DFT results

r²SCAN predicts that Sc5CoZn4 (space group P4/mmm) has a shear modulus of 53.4 GPa, a Young's modulus of 133 GPa, a Poisson ratio of 0.24, a density of 5.05 g/cm³, a hydrostatic bulk modulus of 84.9 GPa and a universal anisotropy index of 0.72.
r2SCAN+rVV10 gives ZnAs2 (space group P21/c) a shear modulus of 35 GPa and a Young's modulus of 88 GPa.
r²SCAN predicts that double perovskite Sr2HoTaO6 has a shear modulus of 82.7 GPa, a Young's modulus of 210 GPa, a Poisson ratio of 0.27, a density of 7.32 g/cm³, a hydrostatic bulk modulus of 153 GPa and a universal anisotropy index of 0.12.
r²SCAN gives Pa2C2S (space group C2/c) a shear modulus of 70.8 GPa, a Young's modulus of 177 GPa, a Poisson ratio of 0.25, a density of 10.2 g/cm³, a hydrostatic bulk modulus of 116 GPa and a universal anisotropy index of 1.0.
r2SCAN+rVV10 gives Te5S (space group C2) a shear modulus of 13 GPa and a Young's modulus of 33 GPa.
r²SCAN gives YbBPO5 (space group P3221) a shear modulus of 58.6 GPa, a Young's modulus of 149 GPa, a Poisson ratio of 0.27, a density of 5.66 g/cm³, a hydrostatic bulk modulus of 110 GPa and a universal anisotropy index of 0.42.
r²SCAN predicts that Pt2Cu5Au (space group I4/mmm) has a shear modulus of 59.8 GPa, a Young's modulus of 162 GPa, a Poisson ratio of 0.36, a density of 14.1 g/cm³, a hydrostatic bulk modulus of 187 GPa and a universal anisotropy index of 1.3.
r²SCAN predicts that Sc5Sn3S (space group P63/mcm) has a shear modulus of 60.8 GPa, a Young's modulus of 147 GPa, a Poisson ratio of 0.21, a density of 5.21 g/cm³, a hydrostatic bulk modulus of 82.1 GPa and a universal anisotropy index of 0.08.
r²SCAN gives FeRh2Ir (space group I4/mmm) a shear modulus of 141 GPa, a Young's modulus of 359 GPa, a Poisson ratio of 0.28, a density of 13.9 g/cm³, a hydrostatic bulk modulus of 267 GPa and a universal anisotropy index of 0.66.
r²SCAN predicts that SrTaO3 (space group P4/mbm) has a shear modulus of 85.1 GPa, a Young's modulus of 222 GPa, a Poisson ratio of 0.30, a density of 8.05 g/cm³, a hydrostatic bulk modulus of 185 GPa and a universal anisotropy index of 0.80.
r2SCAN+U gives trigonal Fe3B7O13I boracite a shear modulus of 89 GPa and a Young's modulus of 223 GPa.
r²SCAN predicts that Li2RhGa (space group F-43m) has a shear modulus of 39 GPa and a Young's modulus of 102 GPa.